Calculated properties

trigonal MgSiF6 (magnesium fluorosilicate) (space group P312)
functional: G0W0 with the Bethe-Salpeter equation (from r²SCAN)
lowest G₀W₀-BSE excitation energy at Q = 0: 11.99 eV
computed Eb of the optical-gap exciton: 1.76 eV

SrTh2O2N2 (space group R-3m)
functional: G0W0 with the Bethe-Salpeter equation (from r²SCAN)
lowest G₀W₀-BSE excitation energy at Q = 0: 3.19 eV
computed Eb of the optical-gap exciton: 0.37 eV